DFT results

| crystal | space group | functional | result |
|---|---|---|---|
| Hf2SSeTe2 | No. 44 | vdW-DF3-opt1 | unit cell volume 330.7 Å³; number of atoms in the cell 12 |
| zinc blende ZnSe | - | hybrid DFT (HSE06) | unit cell volume (Z = 4) 185.4 Å³; volume per atom 23.18 Å³ |